DFT results

crystal	space group	system	method	complex binding energy ((Al_Hf–F_O)⁺ formed from Al_Hf⁰ + F_O⁺, energy cost of separating the pair) [eV]	complex binding energy ((Al_Hf–F_O)⁰ formed from Al_Hf⁻ + F_O⁺, energy cost of separating the pair) [eV]	complex binding energy ((Al_Hf–F_O)²⁻ formed from Al_Hf⁻ + F_O⁻, energy cost of separating the pair) [eV]
HfO2	Pca21	Al on Hf's site next to F on O's site	HSE06 hybrid DFT	0.23	0.59	0.47